| Compound | Symmetry | Case | Functional | Result |
|---|---|---|---|---|
| monoclinic ScTi(BO3)2 | P2/c, no. 13 | temperature: 300, grain: 20 | Boltzmann equation in r2SCAN | average relative linewidth ⟨Γ/ω⟩ at 300 K from the r2SCAN phonon Boltzmann equation 1.11 %; relative coherence contribution to the lattice thermal conductivity at 300 K (BTE, r2SCAN) 4.90 % |
| orthorhombic HfWRe2N6 | Amm2, no. 38 | temperature: 300 | Boltzmann equation in r2SCAN | average relative linewidth ⟨Γ/ω⟩ at 300 K from the r2SCAN phonon Boltzmann equation 0.34 %; relative coherence contribution to the lattice thermal conductivity at 300 K (BTE, r2SCAN) 0.42 % |
| Ag2TeS3 | Cc | - | Boltzmann equation in r2SCAN+rVV10 | average relative linewidth ⟨Γ/ω⟩ at 300 K from the r2SCAN phonon Boltzmann equation 8.45 % |